First-principles data

| Crystal | Space group | Case | Functional | Conduction band minimum below the vacuum level [eV] |
|---|---|---|---|---|
| UOF4 | R3m | (10-10) surface, ending in O over half a plane of F and U, from the bulk band edges | HSE | 5.77 |
| (001)-oriented NbGaF₆ surface | No. 225 | 13.4 Å thick film | DFT-LDA | 4.80 |